Calculated properties

[r2SCAN+rVV10] CH8AsN3O4 (#14): electron density-of-states effective mass = 0.67 m0, Nc at 300 K = 1.4e+19 per cm³, energy separation to the next conduction band = 0.45 eV, effective mass (holes) = 29 m0, density of states effective mass of holes = 11 m0, valence-band effective DOS at 300 K = 9.8e+20 per cm³
[PET-OMAD-S (machine-learned potential)] CsSbN (#12): highest Γ-point phonon frequency of the simulation cell = 2092 1/cm
[r2SCAN+rVV10] InZnF3 (#63), (021) face, F termination above Zn, from the bulk band edges: surface IP = 5.62 eV
[r2SCAN meta-GGA] PbCuEr (#186): occupation n_6p per Pb atom = 3.3, mean energy of the filled lead 6p states measured from the Fermi level = -2.84 eV
[DFT (PBEsol)] AlGaY2N4 (#12), ε_[010] = -1%, uniaxial: harmonic mean of the directional hole effective masses = 0.521 m0, strain energy = 0.624 meV atom⁻¹, stress along the uniaxial loading direction (positive for tension) = -1.729 GPa
[r2SCAN meta-GGA] SrSnTeO6 (P312), (0001) surface: ΔE_H* (anion site) = 0.22 eV
[r2SCAN+rVV10] P63/mmc Ta2GaC(0001) on top of I4/mmm Li2CN2(101) (remark: this method failed a lab check: work of separation): work of separation W_sep = 0.76 J/m2
[r2SCAN+rVV10 with HSE06 band edges] R-3m Cs2O(10-14) on P-1 Nb2Se9(001): band offset VBM(Cs2O) − VBM(Nb2Se9) = -0.189 eV, band offset CBM(Cs2O) − CBM(Nb2Se9) = 0.591 eV
[r2SCAN meta-GGA] Mn2Ir (Cmmm): magnetic moment per atom = 0.00 μ_B/atom
[r2SCAN+D4] Ga3Ce3Ge2O10S3 (#190): magnetic moment per atom = 0.00 μ_B/atom
[r2SCAN meta-GGA] Ca2MgIr3 (P63/mmc): Ir-site μ_spin magnitude (incl. SOC) = 0.00 Bohr magnetons, net μ_spin (SOC) = 0.00 μB per formula unit
[DFT (PBEsol)] W5Mn (#65), ferromagnetic configuration: cell length a = 4.389 Å, cell length b = 13.08 Å, cell parameter along the c axis = 3.128 Å, ρ = 18.01 g/cm^3, average nearest-neighbour interatomic distance = 2.655 Å
[r2SCAN with HSE06 band edges] NbMg2LaN4 (#31), point defect Mg_La (remark: further charges may be stable): (-/0) CTL above the VBM = 0.35 eV, (-/0) CTL below the CBM = 3.15 eV
[r2SCAN shifted to the HSE06 gap] Zn8Y2Ba2O13 (#8): index of refraction at 39° to the a-axis for a wavelength of 589 nm = 1.94, index of refraction along b at a wavelength of 589 nm = 1.95, refractive index n for 589 nm light polarised at 38° to the c axis = 1.96
[r2SCAN+rVV10] K7Pt4(CN)16·6H2O (#2): G = 9.7 GPa, Young's modulus E = 25.4 GPa, Poisson ratio (ν) = 0.32, ρ = 3.01 g/cm^3, incompressibility K = 22.4 GPa, elastic anisotropy index Aᵁ = 0.84
[r2SCAN meta-GGA] SrPd2GeP (I4mm): minimum optical phonon frequency ω_min at the Γ point (imaginary modes negative) = 62.88 1/cm
[r2SCAN meta-GGA] PdFe2V (#123): net magnetization = 0.62 T, spin polarisation P(EF) = -87 %
[r2SCAN meta-GGA] CaNbO2N (P21/c) (remark: has imaginary modes; without LO-TO splitting): maximum zone-center phonon frequency (no LO-TO splitting) = 884 1/cm
[r2SCAN meta-GGA] IrCo8 (#139), (100) face: work function Φ = 4.49 eV
[r2SCAN meta-GGA] AuZr3P (#63): theoretical electronic band gap Eg with SOC included = 0.00 eV
[r2SCAN meta-GGA] Fe4ZnGaC2 (P-6m2): magnetic moment per atom = 0.00 μ_B/atom
[r2SCAN meta-GGA] CrB-type NbB, dilute limit of Au doping: solution energy of Au on the Nb site = 3.16 eV, ΔH_sol(Au on Nb site) at saturation = 3.16 eV, Au_Nb defect relaxation volume ΔV_rel = 0.8 Å^3, Au–vacancy binding energy for Au on the Nb site = 1.19 eV
[r2SCAN meta-GGA] Ag3AsSe3 (#15): electron effective mass me* at 2° from c = 0.55 m0, electron effective mass along [010] = 0.89 m0, CB effective mass me* at 2° from the a* direction = 2.2 m0
[r2SCAN meta-GGA] InLa4Si (#11): Si-site Vzz = 1.93 ×10²¹ V/m²
[HSE06 hybrid DFT] MgHgS2 (P3m1), F on S's site, site 1b at 1/3 2/3 0.1 (remark: further charges may be stable): (-/+) CTL above the VBM = 1.70 eV, (-/+) CTL below the CBM = 0.03 eV
[MEAM (force field)] VPt (P4/mmm), -1% biaxial strain in the (001) plane (remark: without LO-TO splitting): maximum zone-center phonon frequency (no LO-TO splitting) = 304 1/cm
[r2SCAN meta-GGA] Pd3Ag2Ga (Cmmm): interband ε2 at 3 eV = 8.6, interband ε2 at 5 eV = 5.2
[r2SCAN meta-GGA] In4Mg2Ba3 (#12): N_5d(EF) of Ba in states/(eV·Ba atom) = 0.68, N_5s(EF) of In in states/(eV·In atom) = 0.022, N_5p(EF) of In in states/(eV·In atom) = 0.85
[r2SCAN meta-GGA] lanarkite (Pb2O5S): S-site Vzz = 0.47 ×10²¹ V/m², ηQ(S) = 0.93, absolute value of the nuclear quadrupole coupling constant of sulfur = 0.784 MHz, highest pure quadrupole resonance frequency of sulfur = 0.444 MHz
[SCAN+rVV10] ScNiTlF6 (#149): volume = 16.5 Å³/atom
[r2SCAN meta-GGA] D024 Pt3Ti (#194), +2% (0001) biaxial strain: strain component in the direction normal to (0001) = -1.523 %
[DFT (PBEsol)] Ba2In3GaO8 (P3) (remark: without LO-TO splitting): maximum zone-center phonon frequency (no LO-TO splitting) = 833 1/cm